Calculated properties

r2SCAN gives Pb2ZrTiO6 [R3m] a volume of the conventional unit cell (hexagonal axes, 30 atoms) of 405.7 Å³.

r2SCAN predicts that TiO2 [C2/m] has a volume of the conventional unit cell (Z = 36) of 1414 Å³.

r2SCAN gives K6Na6BiP3 [Cm] a cell volume of 980.0 Å³, a number of atoms in the cell of 32 and a volume per atom of 30.62 Å³.

rev-vdW-DF2 gives GeSb2Te4 [R3m] a unit cell volume (hexagonal axes) of 654.7 Å³ and a number of atoms in the cell of 21.